Zn₃Mg₂Te₂O₃ (P1); hybrid DFT (HSE06); cell volume (Z = 1) 174.4 Å³
PdPtCo₆ (P4/mmm); SevenNet-0 (machine-learned potential); cell volume (8 atoms) 96.88 Å³; volume per atom 12.11 Å³